Simulation summary

PBEsol run on Pd3AuSn2Sb6 [R-3] finished: volume of the conventional unit cell (hexagonal axes, Z = 3) = 831.8 Å³
r²SCAN+rVV10 run on In2HSe3I [Cm, no. 8] finished: volume of the conventional unit cell = 813.4 Å³, number of atoms in the cell = 28
r²SCAN+rVV10 run on Cs2SnGeI6 [Fm-3m, no. 225] finished: volume of the conventional unit cell (40 atoms) = 1747 Å³
r²SCAN+rVV10 run on AgBSe2 [I-42d, no. 122] finished: volume of the conventional unit cell (Z = 4) = 301.4 Å³, volume per atom = 18.84 Å³
r²SCAN+rVV10 run on Pb3V2O8 [P21/c] finished: volume of the conventional unit cell (Z = 2) = 392.1 Å³
r2SCAN run on Au [Im-3m] (remark: doubtful) finished: volume of the conventional unit cell (2 atoms) = 35.18 Å³
r2SCAN run on La3Nb2Ge2 [P4/nmm, no. 129] finished: volume of the conventional unit cell = 369.6 Å³, number of atoms in the cell = 14
SevenNet-0 (machine-learned potential) run on RbGeSbBr6 [P312, no. 149] finished: volume of the conventional unit cell = 367.2 Å³, number of atoms in the cell = 9
N12 run on BaSrMgH6 [P3m1, no. 156] finished: volume of the conventional unit cell (Z = 1) = 113.4 Å³, volume per atom = 12.60 Å³
PBE run on RbCuO [I4/mmm, no. 139] finished: volume of the conventional unit cell = 548.4 Å³, number of atoms in the cell = 24
r²SCAN+rVV10 run on CuScSnS3 [Cmc21, no. 36] finished: volume of the conventional unit cell (24 atoms) = 477.8 Å³
r2SCAN run on LiInMo2O8 [C2/c, no. 15] finished: volume of the conventional unit cell (Z = 4) = 548.6 Å³
SevenNet-0 (machine-learned potential) run on Mn2CuZn [P4/mmm, no. 123] finished: volume of the conventional unit cell = 53.83 Å³, number of atoms in the cell = 4, volume per atom = 13.46 Å³
MS-PBEl run on Cd3SbI3 [Pm, no. 6] finished: volume of the conventional unit cell = 304.9 Å³, number of atoms in the cell = 7, volume per atom = 43.55 Å³
r2SCAN run on PbLa2O4 [Cmcm, no. 63] finished: volume of the conventional unit cell (Z = 4) = 500.7 Å³
r2SCAN run on RaReO4 [I41/a, no. 88] finished: volume of the conventional unit cell (24 atoms) = 434.6 Å³
PBEsol run on Li4MgPbO4 [C2/m, no. 12] finished: volume of the conventional unit cell (Z = 2) = 230.9 Å³
N12 run on PdPtSi [P4/nmm, no. 129] finished: volume of the conventional unit cell = 88.16 Å³, number of formula units Z = 2
SCAN run on cubic KNbO3 finished: volume of the conventional unit cell (5 atoms) = 63.15 Å³
HSE06 run on Bi2VSbO8 [I-4, no. 82] finished: volume of the conventional unit cell = 316.1 Å³, number of atoms in the cell = 24, volume per atom = 13.17 Å³
PBEsol run on SrMg2Sb2O8 [P-3, no. 147] finished: volume of the conventional unit cell (13 atoms) = 224.5 Å³, volume per atom = 17.27 Å³
PBEsol run on V2MoO8 [Cmm2, no. 35] finished: volume of the conventional unit cell (22 atoms) = 282.4 Å³
r2SCAN run on Co2NiSi6 [I4/mmm, no. 139] finished: volume of the conventional unit cell = 226.5 Å³, number of formula units Z = 2
HSE06 run on CaPd3B [P4mm, no. 99] finished: volume of the conventional unit cell (Z = 1) = 78.11 Å³, volume per atom = 15.62 Å³